Crystal & Space group & Functional & Result \\
\hline
La2AlSi3 & Imm2 & r2SCAN & dNN(Si–Si) 2.35 Å; NN Al–Si separation 2.43 Å; NN La–Si separation 3.12 Å \\
orthorhombic La2O4Pd & Cmce, orthorhombic & r2SCAN & NN Pd–O separation 2.06 Å; NN La–O separation 2.36 Å \\